Computed values

Calculations on tetragonal Ca2HfTiO6 (space group I4/m, #87) with r²SCAN yield a volume of the conventional unit cell of 240.6 Å³, a number of formula units Z of 2 and a volume per atom of 12.03 Å³. With r²SCAN, we obtain for hexagonal Fe10Ga4Te3 (space group P6_3/m, #176) a unit cell volume of 531.1 Å³ and a number of atoms in the cell of 34. Calculations on monoclinic Sc8RuV7O32 (space group C2, #5) with r²SCAN yield a unit cell volume of 1001 Å³ and a number of formula units Z of 2. Calculations on orthorhombic silver aluminum ditelluride (space group Pmc2_1, #26) with GGA-PBE yield a unit-cell volume (Z = 2) of 251.3 Å³. With SevenNet-0 (machine-learned potential), we obtain for Ta2CO (space group P-6m2) a unit cell volume (4 atoms) of 45.12 Å³ and a volume per atom of 11.28 Å³. Calculations on triclinic MgZnBeO3 (space group P1, #1) with r²SCAN yield a volume of the conventional unit cell of 679.7 Å³ and a number of atoms in the cell of 72. With LDA, we obtain for α-GeSe (space group Pnma) a unit cell volume of 173.2 Å³ and a number of formula units Z of 4. Calculations on monoclinic Cd2AsP3 (space group Pc, #7) with r²SCAN+rVV10 yield a volume of the unit cell of 288.0 Å³ and a number of formula units Z of 2.